With DFT (r2SCAN), we obtain for La2O3 in Pnma a cell volume V (Z = 4) of 316.9 Å³.
Calculations on Cd6S5Se in P31m with DFT (PBEsol) yield a volume of the conventional unit cell of 302.9 Å³ and a number of atoms in the cell of 12.